* K4H3(OH) (Cm): vdW-DF-cx unit cell volume (Z = 2) 355.0 Å³
* FeO(SO4) (P4/n): r2SCAN+U unit cell volume (14 atoms) 149.2 Å³
* BiCrI6 (C2): rVV10 cell volume V (Z = 2) 627.7 Å³
* Y2Ni2Zn (C2/c): r²SCAN unit cell volume 367.2 Å³, number of formula units Z 4, volume per atom 18.36 Å³